Crystal  Symmetry  Theory  Result
PdCs2At2Cl4  I4/mmm  r2SCAN+rVV10 shifted to the HSE06 gap  refractive index at long wavelengths 2.64; electronic permittivity 6.95; birefringence at long wavelengths 1.283; birefringence at 589 nm 1.294; onset of direct absorption at 1 per μm 1.67 eV
Cs6HF5  C2/m  r2SCAN+rVV10 shifted to the HSE06 gap  refractive index at long wavelengths 1.57; electronic permittivity 2.47; refractive index at 589 nm 1.59; birefringence at long wavelengths 0.000; birefringence at 589 nm 0.000; Abbe number 50
LiYSe2  R-3m  r2SCAN shifted to the HSE06 gap  refractive index at long wavelengths 2.44; electronic permittivity 5.94; refractive index at 589 nm 2.59; birefringence at long wavelengths 0.094; birefringence at 589 nm 0.126; onset of direct absorption at 1 per μm 3.66 eV
MnNa2GeO4  Pc  r2SCAN+U shifted to the HSE06 gap  refractive index at long wavelengths 1.67; electronic permittivity 2.79; refractive index at 589 nm 1.70; birefringence at long wavelengths 0.012; birefringence at 589 nm 0.014; Abbe number 30